First-principles data

compound, space group, system, theory, crystallographic density D_x [g/cm^3], cohesive energy [eV per atom], density of states at the Fermi level [per eV per atom]
CoPd11Tl4H4, I4/mmm, NSP calculation, r2SCAN, 12.65, 3.56, 0.397